Task: estimate the r2SCAN+U result for Rb2InPuCl6 (P21/c).
Answer: absolute value of eQV_zz/h at the indium nucleus 22.9 MHz and maximum indium nuclear quadrupole resonance (NQR) frequency 3.65 MHz

Q: What does r2SCAN+rVV10 give for Ba4N2ICl (R-3m)?
A: The absolute value of eQV_zz/h at the iodine nucleus is 244 MHz, the maximum iodine nuclear quadrupole resonance (NQR) frequency is 73.3 MHz, the principal EFG component Vzz at the Cl site is 0.89 ×10²¹ V/m², the EFG asymmetry parameter η at the Cl site is 0.00, the absolute value of eQV_zz/h at the chlorine nucleus is 1.75 MHz and the maximum chlorine nuclear quadrupole resonance (NQR) frequency is 0.874 MHz.

Q: What does r²SCAN give for Zn2MgCa2 (Immm)?
A: The absolute value of eQV_zz/h at the magnesium nucleus is 8.28 MHz, the maximum magnesium nuclear quadrupole resonance (NQR) frequency is 2.49 MHz, the principal EFG component Vzz at the Zn site is 2.77 ×10²¹ V/m², the EFG asymmetry parameter η at the Zn site is 0.55, the absolute value of eQV_zz/h at the zinc nucleus is 8.17 MHz and the maximum zinc nuclear quadrupole resonance (NQR) frequency is 2.33 MHz.

Task: estimate the r²SCAN result for Zn4CuSc (Pmma).
Answer: absolute value of eQV_zz/h at the copper nucleus 11.5 MHz and maximum copper nuclear quadrupole resonance (NQR) frequency 5.84 MHz